Calculated properties

Formula & Symmetry & Method & Result \\
\hline
Ni3InSn2 & P6/mmm & PBEsol+DMFT & linear specific heat coefficient γ 5.256 mJ/(mol K²) \\
Y6Pt5Cu & Immm, #71 & r2SCAN & energy above the hull (EAH) 70 meV atom⁻¹; cohesive energy per atom 5.86 eV atom⁻¹; density of states at the Fermi level 0.58 per eV per atom; bare Sommerfeld coefficient 16.4 mJ/(mol K²); ρ_calc 10.32 g/cm3; spin-orbit-corrected formation energy per atom -1.087 eV atom⁻¹ \\